Compound & Space group & System & Functional & Remark & Result \\
\hline
Ta2V3Mn & P63/mmc & - & r2SCAN & metallic, and in good metals electrons carry most of the heat & Pugh's ratio B/G 2.40; longitudinal speed of sound 5.70 km/s; sound velocity v$_{T}$ (shear mode) 2.95 km/s; average sound speed v$_{avg}$ 3.30 km/s; Debye characteristic temperature 404 K; minimum lattice thermal conductivity 1.1 W/(m K) \\
C$_{14}$H$_{14}$MnN$_{2}$O$_{5}$S$_{2}$ & C2/c, monoclinic & - & r2SCAN+rVV10 & - & shear modulus G 7.4 GPa; modulus of elasticity in tension 19.7 GPa; Poisson ratio 0.32; ρ 1.78 g/cm³; bulk modulus B 17.6 GPa; universal anisotropy index A^U 2.5 \\
Hf$_{2}$VFe$_{3}$ & R$\bar{3}$m, rhombohedral & - & r2SCAN & - & Hf 5d partial density of states at the Fermi level per eV per Hf atom 0.61; V 3d partial density of states at the Fermi level per eV per V atom 0.79; Fe 3d partial density of states at the Fermi level per eV per Fe atom 0.50 \\
RbO$_{2}$Cl & Cmcm, orthorhombic & -1% biaxial strain in the (001) plane & r2SCAN+D4 & without LO-TO splitting & top zone-centre optical mode 831 cm-1 \\
BaF$_{2}$(111)/YTaO$_{4}$(010) stack & - & - & r2SCAN+rVV10 & - & work per unit area to separate the interface into two free surfaces 0.811 J/m2; closest atomic contact across the interface 2.18 Å; interfacial dipole energy -1.18 eV \\
Sc$_{2}$GeS$_{4}$ & Fd$\bar{3}$m, cubic & on the lattice of Sc2GeSe4 & PBEsol & - & Hill-averaged Poisson ratio 0.361; polycrystalline longitudinal sound velocity 4.373 km/s; polycrystalline transverse sound velocity 2.038 km/s; Debye temperature from elastic wave velocities 233.5 K \\
BeCuGaSe$_{3}$ & Cc, monoclinic & -1% biaxial strain in the (001) plane & HSE06 & - & length of lattice vector a 6.614 Å; unit cell dimension b 11.46 Å; lattice parameter c 6.693 Å; ρ 5.257 g/cm³; average nearest-neighbor distance 2.269 Å; distance from beryllium to the closest atom in its first coordination shell 2.181 Å \\
bismuth platinate & Fd$\bar{3}$m, cubic & - & r2SCAN + spin-orbit coupling & The undoped crystal's own electrons and holes change the coefficient by 10 μV/K or more up to 10¹⁸ per cm³ at 600 K and up to 10¹⁹ at 900 K, and the second set's often at heavier doping and lower temperature too. Those values hang on the gap, and on giving electrons and holes the same relaxation time. r2SCAN usually makes a gap too narrow. HSE06 gives these bands a gap of 1.83 eV & 600 K thermoelectric power (TEP) without doping 291 uV/K; 900 K thermoelectric power (TEP) without doping 223 uV/K \\
Li$_{2}$CaUCl$_{8}$ & P$\bar{1}$, triclinic & - & r2SCAN+U & - & atomic volume 27.8 Å³/atom \\
(011)-oriented NiAu$_{2}$F$_{8}$ surface & P2$_{1}$/c, monoclinic & F termination above F, Au, F and F, from the bulk band edges & r2SCAN+U & - & surface electron affinity χ 7.15 eV \\
LaAg$_{2}$Ga$_{2}$ & I4/mmm, tetragonal & - & r2SCAN & - & length of lattice vector a 4.489 Å; lattice parameter c 10.45 Å; ρ 7.790 g/cm³; average nearest-neighbor distance 2.714 Å \\
HgTiI$_{3}$ & P$\bar{6}$c2, hexagonal & - & r2SCAN+U+rVV10 & - & molecular-field ordering temperature 434 K; Curie–Weiss temperature -470 K; spin-wave bandwidth 215 meV; spin-wave velocity v$_{sw}$ (maximum) 110 km/s \\